Simulation summary

At the r2SCAN level, Ti2VB2 (Immm) shows a formation enthalpy of -0.6 eV per atom.
According to HSE06, GaAlN2 (P4/mmm) has a theoretical lowest direct bandgap of 3.678 eV.
At the r2SCAN level, In2S3 (R-3) shows a mass-specific isochoric heat capacity at 298 K of 0.354 J/(g K).
According to r2SCAN, the (101) surface of BaMnPF (P4/nmm) (ending in P over MnF, from the bulk band edges) has a surface ionization potential of 4.1 eV.
According to r2SCAN, CaGa4 (C2/m) has a bare conduction-electron plasma energy E_p of 3.42 eV, a lowest of the three principal unscreened plasma energies of 2.43 eV, a lowest plasmon frequency of 13.44 eV, a solar absorptance α_s (opaque) of 37 %, a visible transmittance T_vis at a film thickness of 10 nm of 13 % and a spectral width of the hyperbolic regime of 0.00 eV.
According to r²SCAN+rVV10, the (0001) surface plane of hexagonal Sb2Te (P-3m1) (terminated by Sb over Sb and Sb) has a vacuum work function of 4.4 eV.
At the r2SCAN level, Pa (I4/mmm) shows a Pa-6d N(E_F) per eV per Pa atom of 0.53 and a Pa-5f N(E_F) per eV per Pa atom of 1.49.
According to r2SCAN, trigonal MnTi3S6 (P-31c) has a d(log moment)/d(log volume) of 1.68 and a K of 54.5 GPa.
According to r2SCAN, orthorhombic TaTiMn4B2 (Amm2) (+2.4% [100] uniaxial strain, lateral dimensions fixed) (remark: doubtful) has a density of states within about 0.2 eV of the Fermi energy of 0.591 states/eV per atom, a spin polarization P close to the Fermi level of -6.80 %, a maximum local spin moment of 2.672 Bohr magnetons, a strain energy per atom of 6.488 meV atom⁻¹ and a σ_uniaxial (tensile > 0) of 7.409 GPa.
According to r2SCAN, cubic Cd4Be3Si3O12Se (P-43n) has a 4p-projected electron count per Se site in the occupied bands of 5.1 and an occupied Se 4p band center relative to the valence band maximum of -0.77 eV.
At the r2SCAN level, orthorhombic Sr2Pd4Sn3 (Cmce) shows a spectral width of the hyperbolic regime of 0.00 eV and an interband ε_2 averaged over 800–2500 nm of 39.
At the r²SCAN+rVV10 level, monoclinic BaAg2SiTe3S (Cm) shows an occupied Te 5s band center relative to the valence band maximum of -11.54 eV, a 5p-projected electron count per Te site in the occupied bands of 4.7, an occupied Te 5p band center relative to the valence band maximum of -2.99 eV, a 3p-projected electron count per S site in the occupied bands of 4.9 and an occupied S 3p band center relative to the valence band maximum of -3.82 eV.
According to r²SCAN+rVV10, the fcc Pt(111)/monoclinic HfZrO4(10-2) [ferroelectric hafnia (210)] interface has a shortest interfacial contact distance of 2.01 Å and an interface dipole potential of 0.631 eV.
According to PBEsol, C15 lanthanum dialuminide has an effective isotropic shear modulus μ of 47.6 GPa, a Young's modulus (isotropic average) of 117 GPa, a Poisson's ratio of a randomly oriented polycrystal of 0.227, an elastic stiffness c11 of 147 GPa, an elastic stiffness c12 of 33.9 GPa and an elastic stiffness c13 of 33.9 GPa. Experimentally, it has a C11 of 144 GPa.
At the r²SCAN with HSE06 band edges level, N on O's site in Mg2GeO4 (Imma) (site 8i at 0.22 0.25 0.0, in the growth that favours it most) (remark: further charges may be stable) shows a ΔE_f(q = 0) with the Fermi energy at the VBM of 3.09 eV and a ΔE_f(q = -1) with the Fermi energy at the VBM of 5.75 eV.
According to r²SCAN+rVV10, orthorhombic Bi4SeTe5 (Imm2) (remark: doubtful: it includes the strain energy of another functional's geometry) has a formation enthalpy of -0.1 eV per atom.
According to r2SCAN, rhombohedral CaZrP2 (R-3m) has an ε_1 at 633 nm of 3.2 and an ε″(633 nm) of 15.
According to PBEsol, monoclinic In4Si3GeO14 (Pm) has a lowest optical phonon frequency at Γ (imaginary shown as negative) of 57.27 cm^-1, an average high-frequency dielectric constant of 3.814 and a long-wavelength index of refraction (isotropic average) of 1.953.
At the r2SCAN level, orthorhombic Li4Nd3Ge4 (Immm) shows an elastic stiffness constant C44 of 36.0 GPa, an elastic stiffness constant C55 of 52.8 GPa and an elastic stiffness constant C66 of 63.4 GPa.
At the r2SCAN level, ZnCdSe4 (P21/c) shows a theoretical lowest direct bandgap of 1.317 eV.
According to HSE06, a Pm atom occupying an Ag lattice site in monoclinic Ag2SiSe3 (P21/c) (reduced coordinates (0.27, 0.54, 0.76), position 4e) (remark: further charges may be stable; 4f levels left out) has a (+2/0) transition level above the valence band of 1.47 eV and a (+2/0) transition level below the conduction band of 0.21 eV.
According to HSE06, distorted-rutile niobium dioxide (I41/a) has a theoretical band-gap energy of 1.5 eV. Experiment gives NbO2 (I41/a) a band gap of 0.88 eV.
At the r2SCAN level, orthorhombic Ir5PdAl6 (Cmmm) shows a shear modulus of 59.5 GPa, a tensile modulus of 165 GPa, a Poisson's ratio (μ) of 0.38, a density of 12.6 g/cm^3, a K of 235 GPa and a Ranganathan–Ostoja-Starzewski anisotropy index of 17.
At the r²SCAN with HSE06 band edges level, La2MgGeO6 (R-3) shows a p-type Fermi-level pinning energy relative to the valence band maximum of 1.25 eV and an n-type pinning energy below the conduction band minimum of 2.06 eV.